DFT results

r²SCAN+rVV10 predicts that CaSe₃Sr₂ (Immm) has a bulk over shear modulus of 1.50, a longitudinal sound speed of 4.61 km/s, a transverse sound speed of 2.74 km/s, a mean sound speed of 3.03 km/s, a Debye temperature of 294 K and a minimum lattice thermal conductivity of 0.60 W/(m K).
r²SCAN+rVV10 predicts that C23H30O9 (P1) has a bulk over shear modulus of 2.23, a longitudinal sound speed of 3.46 km/s, a transverse sound speed of 1.83 km/s, a mean sound speed of 2.05 km/s, a Debye temperature of 295 K and a minimum lattice thermal conductivity of 0.93 W/(m K).